At the GGA-PBE level, C54 TiSi2 shows a unit cell volume of 340.0 Å³, a number of formula units Z of 8 and a volume per atom of 14.17 Å³. According to RPBE, VO2(R) has a unit cell volume of 61.13 Å³, a number of atoms in the cell of 6 and a volume per atom of 10.19 Å³. According to PET-MAD-S 1.6 (machine-learned potential), Ir3Al in I4/mcm, tetragonal has a unit cell volume (Z = 4) of 223.4 Å³ and a volume per atom of 13.96 Å³. At the GGA-PBEsol level, Zr2InN in R-3m shows a unit cell volume (hexagonal axes) of 204.5 Å³ and a number of formula units Z of 3.